Computed values

tetragonal copper chromite [I4_1/amd, #141] by r²SCAN+U → r.m.s. amplitude of thermal vibration of Cu along the c-axis at T = 298 K 0.149 Å, root-mean-square displacement of copper perpendicular to the c axis at 298 K 0.069 Å, r.m.s. amplitude of thermal vibration of Cr along the c-axis at T = 298 K 0.059 Å, root-mean-square displacement of chromium perpendicular to the c axis at 298 K 0.057 Å, r.m.s. amplitude of thermal vibration of O along the c-axis at T = 298 K 0.069 Å, root-mean-square displacement of oxygen perpendicular to the c axis at 298 K 0.066 Å
orthorhombic yttrium orthoaluminate [Pnma, #62] by r2SCAN meta-GGA → root-mean-square displacement of yttrium atoms along a at 298 K 0.061 Å, root-mean-square displacement of yttrium atoms along b at 298 K 0.060 Å, r.m.s. amplitude of thermal vibration of Y along the c-axis at T = 298 K 0.062 Å, root-mean-square displacement of aluminum atoms along a at 298 K 0.057 Å, root-mean-square displacement of aluminum atoms along b at 298 K 0.054 Å, r.m.s. amplitude of thermal vibration of Al along the c-axis at T = 298 K 0.056 Å
langasite-type STGS by r2SCAN meta-GGA → r.m.s. amplitude of thermal vibration of Sr along the c-axis at T = 298 K 0.084 Å, root-mean-square displacement of strontium perpendicular to the c axis at 298 K 0.088 Å, r.m.s. amplitude of thermal vibration of Ga along the c-axis at T = 298 K 0.070 Å, root-mean-square displacement of gallium perpendicular to the c axis at 298 K 0.075 Å, r.m.s. amplitude of thermal vibration of Ta along the c-axis at T = 298 K 0.062 Å, root-mean-square displacement of tantalum perpendicular to the c axis at 298 K 0.071 Å
rhombohedral Ho1 Te2 Tl1 [R-3m, #166] by r²SCAN+rVV10 → r.m.s. amplitude of thermal vibration of Tl along the c-axis at T = 298 K 0.145 Å, root-mean-square displacement of thallium perpendicular to the c axis at 298 K 0.153 Å, r.m.s. amplitude of thermal vibration of Ho along the c-axis at T = 298 K 0.111 Å, root-mean-square displacement of holmium perpendicular to the c axis at 298 K 0.094 Å, r.m.s. amplitude of thermal vibration of Te along the c-axis at T = 298 K 0.105 Å, root-mean-square displacement of tellurium perpendicular to the c axis at 298 K 0.099 Å